Computed values

With DFT (r2SCAN), we obtain for high-temperature Ba3Y(BO3)3 (at 300 kelvin) a κph ∥ a of 1.6 W/(m·K), a phonon thermal conductivity along b of 1.6 W/(m·K) and a lattice thermal conductivity along [001] of 1.9 W/(m·K).
Calculations on TaNb2Si2 [P4/mbm] with SOGGA11 yield a DOS near EF (about ±0.2 eV) of 0.595 states/eV per atom.